{"formula": "orthorhombic Pt5Mn", "sg": "Cmmm, No. 65", "xc": "r²SCAN", "cell volume (Z = 2) [Å³]": 181.2, "volume per atom [Å³]": 15.10}
{"formula": "monoclinic WTa5C6", "sg": "C2/m, No. 12", "xc": "GGA-PBEsol", "cell volume [Å³]": 259.6, "number of formula units Z": 2}
{"formula": "orthorhombic Pd3MgY3", "sg": "Cmcm, No. 63", "xc": "r²SCAN", "cell volume [Å³]": 620.8, "number of atoms in the cell": 28}
{"formula": "trigonal HfSSe", "sg": "P3m1, No. 156", "xc": "PET-OMat-S+D3(BJ) (machine-learned potential)", "cell volume (Z = 1) [Å³]": 68.85}
{"formula": "trigonal Al2GaY3N6", "sg": "P3m1, No. 156", "xc": "r2SCAN+SOC", "cell volume [Å³]": 172.7, "number of formula units Z": 1}
{"formula": "hexagonal MnCsBr3", "sg": "P6_3/mmc, No. 194", "xc": "GGA-PBE", "cell volume [Å³]": 345.7, "number of formula units Z": 2, "volume per atom [Å³]": 34.57}
{"formula": "rhombohedral AlIn4N2Sb3", "sg": "R3m, No. 160", "xc": "PET-MAD-S 1.6 (machine-learned potential)", "cell volume (hexagonal axes, Z = 3) [Å³]": 756.4, "volume per atom [Å³]": 25.21}
{"formula": "Ti2Sn", "sg": "P63/mmc", "xc": "r2SCAN+SOC", "cell volume [Å³]": 108.8, "number of formula units Z": 2}
{"formula": "monoclinic SnAcCsS4", "sg": "P2_1/m, No. 11", "xc": "r2SCAN+rVV10", "cell volume [Å³]": 441.0, "number of formula units Z": 2, "volume per atom [Å³]": 31.50}
{"formula": "monoclinic Lu2O3", "xc": "r²SCAN", "cell volume (Z = 6) [Å³]": 385.5}
{"formula": "trigonal Cu2AgPd3", "sg": "P-3m1, No. 164", "xc": "HISS", "cell volume [Å³]": 87.09, "number of atoms in the cell": 6, "volume per atom [Å³]": 14.51}
{"formula": "cubic IrMnHf2", "sg": "Fm-3m, No. 225", "xc": "r²SCAN", "cell volume [Å³]": 263.5, "number of formula units Z": 4, "volume per atom [Å³]": 16.47}
{"formula": "orthorhombic CoTe2", "sg": "Pnnm", "xc": "r2SCAN+rVV10", "cell volume (6 atoms) [Å³]": 132.0}
{"formula": "SnO2", "sg": "P6222", "xc": "GGA-PBE", "cell volume [Å³]": 209.3, "number of formula units Z": 3}
{"formula": "orthorhombic Mn2CdO3", "sg": "Cmc2_1, No. 36", "xc": "r2SCAN+U", "cell volume [Å³]": 342.5, "number of formula units Z": 4, "volume per atom [Å³]": 14.27}
{"formula": "trigonal Mo2N", "sg": "P-31m, No. 162", "xc": "HSE06", "cell volume [Å³]": 107.4, "number of formula units Z": 3}